Within a test of r2SCAN+U's magnetic order (no splitting calculated), SrLa2Fe2O7 in I4mm, tetragonal is found to have a mean AM spin splitting at the HSE06 level of 0.000 eV.